Ag2 N1 Sr5 (Fmmm) by r²SCAN+rVV10 → daylight through a 10 nm film 61 %, width of hyperbolic range 0.00 eV, mean interband ε2 from 800 to 2500 nm 18